Calculated properties

We ran BEEF-vdW against the same mixture relaxed again on trigonal AlSiCN (space group P3m1, No. 156) (compare: mixture) and found that its ΔE vs. competing-phase mixture (BEEF-vdW) is 41 meV atom⁻¹.
When tetragonal Sr2Cu6P5 (space group I4/mmm, No. 139) (compare: mixture) is calculated with BEEF-vdW against the same mixture relaxed again, the ΔE vs. competing-phase mixture (BEEF-vdW) is 4 meV atom⁻¹.